{"formula": "Fe4GeSe6", "sg": "P-4m2, no. 115", "case": "double counting: fixed, bands: r2scan, kelvin: 600", "xc": "r2SCAN+DMFT at 600 K with a fixed double counting", "DMFT power factor in the paramagnetic state at 600 K [μW/(cm K²)]": 0.0}